First-principles data

- CsKH2 in P3m1: r²SCAN+rVV10 volume of the conventional unit cell (4 atoms) 124.0 Å³
- Ta7Nb in Im-3m: PET-MAD-S 1.6 (machine-learned potential) volume of the conventional unit cell 290.7 Å³, number of atoms in the cell 16
- ilmenite-type zinc metatitanate: SevenNet-0 (machine-learned potential) volume of the conventional unit cell (hexagonal axes, Z = 6) 320.7 Å³
- ZrVF6 in Fm-3m: r²SCAN volume of the conventional unit cell 540.6 Å³, number of formula units Z 4, volume per atom 16.89 Å³
- IrAl3 in Cmcm: PET-MAD-S 1.6 (machine-learned potential) volume of the conventional unit cell 240.0 Å³, number of formula units Z 4
- Pt3Au7 in C2/m: r²SCAN volume of the conventional unit cell 335.6 Å³, number of atoms in the cell 20
- MgYAg2 in Fm-3m: LAK volume of the conventional unit cell 359.1 Å³, number of atoms in the cell 16
- PtAgCu6 in P4/mmm: AM05 volume of the conventional unit cell (Z = 1) 100.0 Å³
- Hg3ZnS3Te in R3m: HSE06 volume of the conventional unit cell (hexagonal axes, 24 atoms) 636.3 Å³
- ZrPbSe4 in P-3m1: PBE+D3(BJ) volume of the conventional unit cell (Z = 2) 305.8 Å³, volume per atom 25.48 Å³
- SnSTe in P3m1: rVV10 volume of the conventional unit cell (Z = 2) 167.9 Å³, volume per atom 27.99 Å³
- SnGeTe2 in Cm: PBEsol volume of the conventional unit cell 228.4 Å³, number of formula units Z 2
- CsSr2BiO5 in Immm: MACE-MPA-0 (machine-learned potential) volume of the conventional unit cell 329.9 Å³, number of atoms in the cell 18, volume per atom 18.33 Å³
- BaAgAs in P63/mmc: optB88-vdW volume of the conventional unit cell 172.8 Å³, number of atoms in the cell 6
- beta-osmium tetraphosphide: r²SCAN volume of the conventional unit cell 234.6 Å³, number of atoms in the cell 15
- LiSr2AgO4 in P4/mmm: HSE03+SOC volume of the conventional unit cell 110.6 Å³, number of atoms in the cell 8